DFT results

Bi₂SeS₂ in #62 by derived from AMSET without the carriers' screening of phonons (r²SCAN's bands fitted to HSE06's, with spin-orbit coupling), and from the phonons' Boltzmann equation (r²SCAN+rVV10) -> figure of merit zT at 900 K and optimal hole doping, with κl scaled from its 300 K value 0.65